Computed values

According to PBEsol, CuInS2 (R-3m) has a cell volume (hexagonal axes) of 205.3 Å³, a number of formula units Z of 3 and a volume per atom of 17.10 Å³.
According to r²SCAN, LiHf₄Al₄C₇ (P-3m1) has a cell volume of 189.6 Å³ and a number of formula units Z of 1.
According to PBEsol, PbSi₇C₂ (Imm2) has a cell volume of 312.2 Å³, a number of atoms in the cell of 20 and a volume per atom of 15.61 Å³.
According to SevenNet-l3i5+D3(BJ) (machine-learned potential), SiSn (Pmma) has a cell volume of 105.9 Å³ and a number of formula units Z of 2.
According to CHGNet 0.3.0 (machine-learned potential), rutile TaO2 (P42/mnm) has a cell volume of 71.89 Å³ and a number of formula units Z of 2.
At the PBEsol level, V3Si2 (P4/mbm) shows a cell volume of 128.1 Å³ and a number of formula units Z of 2.
According to r²SCAN, Ti2V2Cr (Fmmm) has a cell volume of 287.5 Å³, a number of atoms in the cell of 20 and a volume per atom of 14.37 Å³.
According to PBEsol, Bi₅Cu₄S₁₀ (C2/m) has a cell volume of 799.5 Å³ and a number of atoms in the cell of 38.
At the PBEsol level, ordered TiIn₀.₅Al₀.₅ (P4/mmm) shows a cell volume of 68.37 Å³ and a number of atoms in the cell of 4.
At the SevenNet-l3i5 (machine-learned potential) level, layered LiNbO₂ shows a cell volume (Z = 2) of 79.21 Å³ and a volume per atom of 9.902 Å³.
According to r2SCAN+U, Li₂Mn₃O₇ (P-1) has a cell volume (Z = 2) of 236.6 Å³ and a volume per atom of 9.860 Å³.
At the r²SCAN level, NbGe (P2₁2₁2₁) shows a cell volume of 270.4 Å³, a number of atoms in the cell of 16 and a volume per atom of 16.90 Å³.
According to SevenNet-l3i5 (machine-learned potential), Lu2MnIr4As3 (P-4m2) (remark: not the ground state; doubtful: it relaxed to a cell whose proportions differ from the given one's by over 8%) has a cell volume (10 atoms) of 174.9 Å³.
At the r2SCAN+rVV10 level, PbLaAgTe₃ (P2₁/m) shows a cell volume of 387.8 Å³ and a number of atoms in the cell of 12.
At the PET-OMat-S (machine-learned potential) level, KCoO₂ (P6₃/mmc) shows a cell volume (8 atoms) of 91.12 Å³.
According to r²SCAN, Mg6CrS8 (Fm-3m) has a cell volume of 1097 Å³ and a number of atoms in the cell of 60.